* ordered Hf₀.₅Zr₀.₅O₂ [Pc], Ga(Hf)–Ga(Hf), atomically ordered alloy: hybrid DFT (HSE06) (remark: the host may rearrange around Ga_Hf–Ga_Hf(+1); a lower state of Ga_Hf–Ga_Hf(+1) may be missing) net spin moment (charge +1) 1 μB
* monoclinic hafnium oxide [P2₁/c], Mg(Hf)–Liᵢ: hybrid DFT (HSE06) net spin moment (charge -1) 0 μB